Task: estimate the r2SCAN result for Sc₈RhSn₂ (Immm).
Answer: electrons per atom (filled shells, Sn 5p) 3.5 and band centre from the Fermi level (filled shells, Sn 5p) -2.85 eV

Task: estimate the PBEsol result for the (101̄1) surface plane of CuSb (P6₃/mmc).
Answer: surface energy 0.75 J/m²

Q: What does PET-MAD-S 1.6+D3(BJ) (machine-learned potential) give for an ultrathin sheet of GaSe₂ (P1̄) (4 layers thick)?
A: The cleavage energy is 0.30 J/m².

Q: What does r2SCAN give for MnIr₄Ga (P3̄m1)?
A: The formation energy is -0.21 eV per atom.

Task: estimate the r2SCAN+rVV10 with HSE06 band edges result for the SrCN₂ (011̄2)/AgScO₂ (0001) interface.
Answer: valence offset (film less substrate) -0.991 eV and conduction offset (film less substrate) -0.105 eV

Task: estimate the r2SCAN result for NiRh3Ga (Cmcm).
Answer: site moments (Ni) 0.81 μB

Q: What does r2SCAN give for LaMg₅Ir₂ (Immm)?
A: The interband ε2 (0.5 eV) is 80, the interband ε2 (0.75 eV) is 57, the interband ε2 (1 eV) is 42, the interband ε2 (1.25 eV) is 26, the interband ε2 (1.5 eV) is 22 and the interband ε2 (2 eV) is 14.

Task: estimate the r2SCAN result for RbBi3O4Cl2 (Amm2).
Answer: electrons per atom (filled shells, O 2p) 5.0, band centre from the valence band top (filled shells, O 2p) -2.03 eV, electrons per atom (filled shells, Cl 3p) 5.7 and band centre from the valence band top (filled shells, Cl 3p) -1.30 eV

Q: What does r2SCAN give for PtIn (C2/m)?
A: The density is 13.65 g/cm³, the energy above competing phases is 54 meV/atom, the cohesive energy is 4.61 eV/atom and the states at Fermi level is 0.33 per eV per atom.

Task: estimate the r2SCAN result for Ag₂GeSe₂S (Cmc2₁) (remark: signs depend on the cell's orientation).
Answer: second-harmonic coefficient (d33) 97.1 pm/V, second-harmonic coefficient (d32) -65.7 pm/V and second-harmonic coefficient (d31) -63.0 pm/V

Q: What does r2SCAN give for Ti₃TaC (C2/m)?
A: The electrons per atom (filled shells, Ti 3d) is 2.8, the band centre from the Fermi level (filled shells, Ti 3d) is -1.82 eV, the electrons per atom (filled shells, Ta 5d) is 4.1, the band centre from the Fermi level (filled shells, Ta 5d) is -1.73 eV, the electrons per atom (filled shells, C 2p) is 3.4 and the band centre from the Fermi level (filled shells, C 2p) is -3.53 eV.

Q: What does r2SCAN give for KYbW2O8 (C2/c)?
A: The formation energy is -2.67 eV per atom.

Q: What does r2SCAN give for Y₃Cu₁₁Si₄ (P6₃/mmc)?
A: The states at the Fermi level is 0.34 per eV per atom.

Q: What does PBEsol give for Li₅Al₂ (C2/c)?
A: The computed band gap is 0.00 eV.

Q: What does r2SCAN give for the 121Sb Mössbauer effect in Hf₂ZnSb (P2₁/m)?
A: The isomer shift against InSb (Sb) is 2.43 mm/s, the quadrupole coupling (Sb) is 2.08 mm/s, the field gradient Vzz (Sb) is -4.73 ×10²¹ V/m² and the field gradient's asymmetry (Sb) is 0.85.

Q: What does vdW-DF-cx give for CoI3 (R-3) (at 4.5 GPa)?
A: The lowest optical phonon at the zone centre (negative if imaginary) is 75.01 cm⁻¹.